{"compound": "a-Al2O3–B2O3 (57 mol% Al2O3, 43 mol% B2O3)", "method": "r2SCAN+rVV10", "remark": "a learned potential made the glass", "electronic dielectric constant": 2.55, "zero-frequency dielectric constant": 6.16}
{"compound": "amorphous Ga29In29Sn29Zn13 oxide", "method": "r2SCAN+rVV10", "remark": "a learned potential made the glass", "electronic dielectric constant": 4.21, "zero-frequency dielectric constant": 15.3}
{"compound": "a-Si0.1B0.2N0.3H0.4 (ρ = 2.261 g/cm³)", "method": "r2SCAN+rVV10", "remark": "a learned potential made the glass", "electronic dielectric constant": 4.12, "zero-frequency dielectric constant": 7.75}
{"compound": "amorphous Si81Zr19 oxide", "method": "r2SCAN+rVV10", "remark": "a learned potential made the glass", "electronic dielectric constant": 2.48, "zero-frequency dielectric constant": 5.45}
{"compound": "a-B7H32N31Si30 (ρ = 2.419 g/cm³)", "method": "r2SCAN+rVV10", "remark": "a learned potential made the glass", "electronic dielectric constant": 4.46, "zero-frequency dielectric constant": 7.49}
{"compound": "a-SiO2–Al2O3–SrO (69.5 mol% SiO2, 19.8 mol% Al2O3, 10.8 mol% SrO)", "method": "r2SCAN+rVV10", "remark": "a learned potential made the glass", "electronic dielectric constant": 2.41, "zero-frequency dielectric constant": 5.90}
{"compound": "a-Hf0.59Al0.41O0.74N0.71", "method": "r2SCAN+rVV10", "remark": "a learned potential made the glass", "electronic dielectric constant": 5.17, "zero-frequency dielectric constant": 19.3}
{"compound": "amorphous La50Pb50 oxide", "method": "r2SCAN+rVV10", "remark": "a learned potential made the glass; the cells have voids", "electronic dielectric constant": 4.89, "zero-frequency dielectric constant": 20.5}
{"compound": "a-In2O3-Ga2O3-SnO2 (molar ratio 57.1:33.3:9.5)", "method": "r2SCAN+rVV10", "remark": "a learned potential made the glass", "electronic dielectric constant": 4.25, "zero-frequency dielectric constant": 15.5}
{"compound": "a-Ga11Ge31Se58 (at.%)", "method": "r2SCAN+rVV10", "remark": "a learned potential made the glass", "electronic dielectric constant": 8.28, "zero-frequency dielectric constant": 14.3}
{"compound": "amorphous Al39Zr39Ga17Ti5 oxide", "method": "r2SCAN+rVV10", "remark": "a learned potential made the glass", "electronic dielectric constant": 3.84, "zero-frequency dielectric constant": 16.4}
{"compound": "a-ZrO2–TiO2–Nb2O5 (52.9 mol% ZrO2, 41.3 mol% TiO2, 5.8 mol% Nb2O5)", "method": "r2SCAN+rVV10", "remark": "a learned potential made the glass", "electronic dielectric constant": 4.97, "zero-frequency dielectric constant": 26.0}
{"compound": "amorphous silicon lanthanum oxynitride (La/(Si+La) = 0.07, N/(N+O) = 0.63)", "method": "r2SCAN+rVV10", "remark": "a learned potential made the glass", "electronic dielectric constant": 3.57, "zero-frequency dielectric constant": 8.24}
{"compound": "amorphous Nb40Hf30La20Ti10 oxide", "method": "r2SCAN+rVV10", "remark": "a learned potential made the glass", "electronic dielectric constant": 4.53, "zero-frequency dielectric constant": 23.2}
{"compound": "amorphous Hf82Si18 oxide", "method": "r2SCAN+rVV10", "remark": "a learned potential made the glass", "electronic dielectric constant": 3.95, "zero-frequency dielectric constant": 15.5}
{"compound": "a-HfO2–Al2O3–Ta2O5 (74.2 mol% HfO2, 15.1 mol% Al2O3, 10.7 mol% Ta2O5)", "method": "r2SCAN+rVV10", "remark": "a learned potential made the glass", "electronic dielectric constant": 4.13, "zero-frequency dielectric constant": 17.9}
{"compound": "amorphous Hf50W27La23 oxide", "method": "r2SCAN+rVV10", "remark": "a learned potential made the glass", "electronic dielectric constant": 4.17, "zero-frequency dielectric constant": 20.4}
{"compound": "a-HfO2–SiO2–ZrO2 (46 mol% HfO2, 36 mol% SiO2, 18 mol% ZrO2)", "method": "r2SCAN+rVV10", "remark": "a learned potential made the glass", "electronic dielectric constant": 3.57, "zero-frequency dielectric constant": 12.8}
{"compound": "a-HfO2–Ta2O5–SiO2 (76.1 mol% HfO2, 8.7 mol% Ta2O5, 15.2 mol% SiO2)", "method": "r2SCAN+rVV10", "remark": "a learned potential made the glass", "electronic dielectric constant": 4.12, "zero-frequency dielectric constant": 16.9}
{"compound": "amorphous Y90Hf10 oxide", "method": "r2SCAN+rVV10", "remark": "a learned potential made the glass", "electronic dielectric constant": 3.92, "zero-frequency dielectric constant": 19.3}
{"compound": "a-Si0.87Al0.13O0.18N1.17", "method": "r2SCAN+rVV10", "remark": "a learned potential made the glass", "electronic dielectric constant": 3.95, "zero-frequency dielectric constant": 8.71}
{"compound": "amorphous Al68Hf20Nb12 oxide", "method": "r2SCAN+rVV10", "remark": "a learned potential made the glass", "electronic dielectric constant": 3.55, "zero-frequency dielectric constant": 14.0}
{"compound": "a-TiO2–MgO (62 mol% TiO2, 38 mol% MgO)", "method": "r2SCAN+rVV10", "remark": "a learned potential made the glass", "electronic dielectric constant": 4.61, "zero-frequency dielectric constant": 23.3}
{"compound": "amorphous Si54B21Al16Y9 oxynitride with 47% N", "method": "r2SCAN+rVV10", "remark": "a learned potential made the glass", "electronic dielectric constant": 3.26, "zero-frequency dielectric constant": 7.99}
{"compound": "a-Ge35Te30S35 (at.%)", "method": "r2SCAN+rVV10", "remark": "a learned potential made the glass", "electronic dielectric constant": 9.24, "zero-frequency dielectric constant": 15.5}
{"compound": "a-H8Si92 (ρ = 2.391 g/cm³)", "method": "r2SCAN+rVV10", "remark": "a learned potential made the glass", "electronic dielectric constant": 18.1, "zero-frequency dielectric constant": 19.4}
{"compound": "a-In2O3–MgO (56.2 mol% In2O3, 43.8 mol% MgO)", "method": "r2SCAN+rVV10", "remark": "a learned potential made the glass", "electronic dielectric constant": 4.14, "zero-frequency dielectric constant": 14.8}
{"compound": "amorphous Ge38Sn5Se57", "method": "r2SCAN+rVV10", "remark": "a learned potential made the glass", "electronic dielectric constant": 9.31, "zero-frequency dielectric constant": 19.4}
{"compound": "a-Hf0.51Y0.28Al0.21O0.75N0.67", "method": "r2SCAN+rVV10", "remark": "a learned potential made the glass", "electronic dielectric constant": 5.19, "zero-frequency dielectric constant": 20.5}